Computed values

crystal & symmetry & functional & result \\
\hline
Ag$_2$CdGeS$_2$Se$_2$ & C2, no. 5 & r2SCAN & volume of the unit cell 393.4 Å³; number of formula units Z 2 \\
AgCu2Sn & P4mm & PET-OMat-S (machine-learned potential) & unit cell volume (Z = 1) 66.72 Å³ \\
B$_4$Mn$_4$Pt & Immm, no. 71 & r2SCAN & cell volume 170.8 Å³; number of formula units Z 2 \\
Ga$_3$InSb$_4$ & P-43m, no. 215 & PBEsol & unit cell volume 239.8 Å³; number of formula units Z 1 \\
Cu$_4$GeO$_4$ & I4$_1$/a, no. 88 & r2SCAN+U & volume of the conventional unit cell 500.8 Å³; number of atoms in the cell 36; volume per atom 13.91 Å³ \\
Au$_2$InSnSr & Imm2, no. 44 & OFR2 & cell volume V 243.5 Å³; number of atoms in the cell 10; volume per atom 24.35 Å³ \\
HfN$_2$S$_2$Y$_2$ & I4/mmm, no. 139 & MACE-MPA-0 (machine-learned potential) & conventional cell volume (Z = 2) 239.3 Å³ \\
SSn & P4$_2$/mmc, no. 131 & PET-OMAD-S (machine-learned potential) & unit cell volume (4 atoms) 99.85 Å³ \\
CuIr$_2$Rh$_2$ & P-3m1, no. 164 & r2SCAN & unit cell volume (Z = 1) 68.00 Å³ \\
MgScSe$_2$I & P2/m & PBE & unit cell volume (Z = 1) 145.3 Å³ \\
ClSW & F-43m, no. 216 & rev-vdW-DF2 & cell volume V 913.4 Å³; number of atoms in the cell 48; volume per atom 19.03 Å³ \\
alpha-O$_5$V$_2$ & - & r2SCAN+D3(BJ)-ATM & unit-cell volume 174.9 Å³; number of formula units Z 2 \\